formula  symmetry  system  functional  remark  total energy minus that of the R-3m configuration in which 40% of pairs are unlike [meV/atom]
GeAs2Te4  R3m  R3m order with 30% unlike pairs  vdW-DF2  doubtful: it includes the strain energy of another functional's geometry  -6.874